First-principles data

According to r2SCAN+U+rVV10, CrRb$_{3}$Cl$_{6}$ (R-3c, No. 167) (for T = 300 K) has a third-order force as a percentage of the second-order force for classical thermal displacements of 23, a percentage contribution of four-phonon processes to the scattering of heat-carrying phonons of 12 and a tunnelling contribution as a percentage of thermal conductivity of 22.

At the r2SCAN+rVV10 level, Ga$_{2}$AgLiTe$_{4}$ (I-4, No. 82) (for T = 300 K) shows a third-order force as a percentage of the second-order force for classical thermal displacements of 22, a percentage contribution of four-phonon processes to the scattering of heat-carrying phonons of 26 and a tunnelling contribution as a percentage of thermal conductivity of 2.

According to DFT (r2SCAN), ScYTeO$_{6}$ (P-31c, No. 163) (for T = 300 K) has a third-order force as a percentage of the second-order force for classical thermal displacements of 13, a percentage contribution of four-phonon processes to the scattering of heat-carrying phonons of 3 and a tunnelling contribution as a percentage of thermal conductivity of 4.

According to DFT (r2SCAN), ZnGeF$_{6}$ (P-31c, No. 163) (for T = 300 K) has a third-order force as a percentage of the second-order force for classical thermal displacements of 17, a percentage contribution of four-phonon processes to the scattering of heat-carrying phonons of 9 and a tunnelling contribution as a percentage of thermal conductivity of 8.

At the DFT (r2SCAN) level, WPtCuO$_{6}$ (Pc, No. 7) (for T = 300 K) shows a third-order force as a percentage of the second-order force for classical thermal displacements of 14, a percentage contribution of four-phonon processes to the scattering of heat-carrying phonons of 6 and a tunnelling contribution as a percentage of thermal conductivity of 4.

According to DFT (r2SCAN), BiAlRuO6 (P42nm) (at 600 K) has a third-order force as a percentage of the second-order force for classical thermal displacements of 18, a percentage contribution of four-phonon processes to the scattering of heat-carrying phonons of 6 and a tunnelling contribution as a percentage of thermal conductivity of 9.

At the r2SCAN+rVV10 level, CsErZnSe3 (Cmcm) (at 600 K) shows a third-order force as a percentage of the second-order force for classical thermal displacements of 29, a percentage contribution of four-phonon processes to the scattering of heat-carrying phonons of 22 and a tunnelling contribution as a percentage of thermal conductivity of 13.

At the DFT (r2SCAN) level, K2Zn3(SeO3)4 (C2/c) (at 300 K) shows a third-order force as a percentage of the second-order force for classical thermal displacements of 17, a percentage contribution of four-phonon processes to the scattering of heat-carrying phonons of 25 and a tunnelling contribution as a percentage of thermal conductivity of 51.

According to DFT (r2SCAN), monocelsian (Al$_{2}$BaSi$_{2}$O$_{8}$) (for T = 600 K) has a third-order force as a percentage of the second-order force for classical thermal displacements of 19, a percentage contribution of four-phonon processes to the scattering of heat-carrying phonons of 21 and a tunnelling contribution as a percentage of thermal conductivity of 58.

According to DFT (r2SCAN), Ba3MgIr2O9 (P-3m1) (at 300 K) has a third-order force as a percentage of the second-order force for classical thermal displacements of 16, a percentage contribution of four-phonon processes to the scattering of heat-carrying phonons of 5 and a tunnelling contribution as a percentage of thermal conductivity of 4.

At the DFT (r2SCAN) level, RhCa$_{4}$O$_{6}$ (R-3c, No. 167) (for T = 600 K) shows a third-order force as a percentage of the second-order force for classical thermal displacements of 20, a percentage contribution of four-phonon processes to the scattering of heat-carrying phonons of 15 and a tunnelling contribution as a percentage of thermal conductivity of 27.

At the DFT (r2SCAN) level, perovskite RuCaO$_{3}$ (for T = 300 K) shows a third-order force as a percentage of the second-order force for classical thermal displacements of 17, a percentage contribution of four-phonon processes to the scattering of heat-carrying phonons of 8 and a tunnelling contribution as a percentage of thermal conductivity of 5.

At the DFT (r2SCAN) level, SrCa2SbN (P4/mmm) (at 300 K) shows a third-order force as a percentage of the second-order force for classical thermal displacements of 14, a percentage contribution of four-phonon processes to the scattering of heat-carrying phonons of 15 and a tunnelling contribution as a percentage of thermal conductivity of 4.

At the r2SCAN+U level, MnLiK$_{2}$O$_{4}$ (C2/m, No. 12) (for T = 300 K) shows a third-order force as a percentage of the second-order force for classical thermal displacements of 21, a percentage contribution of four-phonon processes to the scattering of heat-carrying phonons of 27 and a tunnelling contribution as a percentage of thermal conductivity of 26.

According to DFT (r2SCAN), CdLi$_{2}$SiO$_{4}$ (Pmn2$_{1}$, No. 31) (for T = 600 K) has a third-order force as a percentage of the second-order force for classical thermal displacements of 24, a percentage contribution of four-phonon processes to the scattering of heat-carrying phonons of 12 and a tunnelling contribution as a percentage of thermal conductivity of 16.

According to r2SCAN+U, ZrCrO$_{4}$ (P2/c, No. 13) (for T = 600 K) has a third-order force as a percentage of the second-order force for classical thermal displacements of 18, a percentage contribution of four-phonon processes to the scattering of heat-carrying phonons of 7 and a tunnelling contribution as a percentage of thermal conductivity of 17.

At the DFT (r2SCAN) level, NbNaSe$_{2}$ (P6$_{3}$/mmc, No. 194) (for T = 600 K) shows a third-order force as a percentage of the second-order force for classical thermal displacements of 22, a percentage contribution of four-phonon processes to the scattering of heat-carrying phonons of 13 and a tunnelling contribution as a percentage of thermal conductivity of 4.

At the DFT (r2SCAN) level, YMoN3 (Cmcm) (at 300 K) shows a third-order force as a percentage of the second-order force for classical thermal displacements of 12, a percentage contribution of four-phonon processes to the scattering of heat-carrying phonons of 3 and a tunnelling contribution as a percentage of thermal conductivity of 2.

At the r2SCAN+rVV10 level, La$_{2}$BaS$_{4}$ (Pnma, No. 62) (for T = 600 K) shows a third-order force as a percentage of the second-order force for classical thermal displacements of 25, a percentage contribution of four-phonon processes to the scattering of heat-carrying phonons of 12 and a tunnelling contribution as a percentage of thermal conductivity of 23.

According to DFT (r2SCAN), LiPN$_{2}$ (I-42d, No. 122) (for T = 300 K) has a third-order force as a percentage of the second-order force for classical thermal displacements of 12, a percentage contribution of four-phonon processes to the scattering of heat-carrying phonons of 4 and a tunnelling contribution as a percentage of thermal conductivity of 1.

According to DFT (r2SCAN), MgLi$_{2}$GeO$_{4}$ (Pmn2$_{1}$, No. 31) (for T = 600 K) has a third-order force as a percentage of the second-order force for classical thermal displacements of 25, a percentage contribution of four-phonon processes to the scattering of heat-carrying phonons of 8 and a tunnelling contribution as a percentage of thermal conductivity of 7.

According to DFT (r2SCAN), SnCaBa (P4/nmm, No. 129) (for T = 600 K) has a third-order force as a percentage of the second-order force for classical thermal displacements of 25, a percentage contribution of four-phonon processes to the scattering of heat-carrying phonons of 19 and a tunnelling contribution as a percentage of thermal conductivity of 8.

At the r2SCAN+rVV10 level, PdO$_{2}$ (R-3m, No. 166) (for T = 600 K) shows a third-order force as a percentage of the second-order force for classical thermal displacements of 16, a percentage contribution of four-phonon processes to the scattering of heat-carrying phonons of 9 and a tunnelling contribution as a percentage of thermal conductivity of 0.00.

According to DFT (r2SCAN), Ru$_{2}$SrO$_{6}$ (P-31m, No. 162) (for T = 300 K) has a third-order force as a percentage of the second-order force for classical thermal displacements of 16, a percentage contribution of four-phonon processes to the scattering of heat-carrying phonons of 6 and a tunnelling contribution as a percentage of thermal conductivity of 3.

At the r2SCAN+rVV10 level, USrP$_{2}$S$_{8}$ (P4$_{2}$/mbc, No. 135) (for T = 300 K) shows a third-order force as a percentage of the second-order force for classical thermal displacements of 17, a percentage contribution of four-phonon processes to the scattering of heat-carrying phonons of 6 and a tunnelling contribution as a percentage of thermal conductivity of 8.

According to DFT (r2SCAN), ordered Mg$_{0.5}$Hg$_{0.5}$S (Pna2$_{1}$, No. 33) (for T = 300 K) has a third-order force as a percentage of the second-order force for classical thermal displacements of 26, a percentage contribution of four-phonon processes to the scattering of heat-carrying phonons of 27 and a tunnelling contribution as a percentage of thermal conductivity of 16.

According to DFT (r2SCAN), MgGaO$_{4}$B (Pnma, No. 62) (for T = 600 K) has a third-order force as a percentage of the second-order force for classical thermal displacements of 18, a percentage contribution of four-phonon processes to the scattering of heat-carrying phonons of 11 and a tunnelling contribution as a percentage of thermal conductivity of 18.

According to DFT (r2SCAN), KSbB2O6 (Cc) (at 300 K) has a third-order force as a percentage of the second-order force for classical thermal displacements of 13.

According to DFT (r2SCAN), Rh$_{2}$S$_{3}$O$_{12}$ (R-3, No. 148) (for T = 600 K) has a third-order force as a percentage of the second-order force for classical thermal displacements of 19.

At the DFT (r2SCAN) level, RuAlInO$_{6}$ (P-31c, No. 163) (for T = 600 K) shows a third-order force as a percentage of the second-order force for classical thermal displacements of 21, a percentage contribution of four-phonon processes to the scattering of heat-carrying phonons of 8 and a tunnelling contribution as a percentage of thermal conductivity of 12.

At the DFT (r2SCAN) level, ordered Sr$_{0.5}$Ca$_{0.5}$O (R-3m, No. 166) (for T = 300 K) shows a third-order force as a percentage of the second-order force for classical thermal displacements of 15, a percentage contribution of four-phonon processes to the scattering of heat-carrying phonons of 7 and a tunnelling contribution as a percentage of thermal conductivity of 2.

According to DFT (r2SCAN), monoclinic W$_{2}$GdKO$_{8}$ (for T = 300 K) has a third-order force as a percentage of the second-order force for classical thermal displacements of 15, a percentage contribution of four-phonon processes to the scattering of heat-carrying phonons of 8 and a tunnelling contribution as a percentage of thermal conductivity of 26.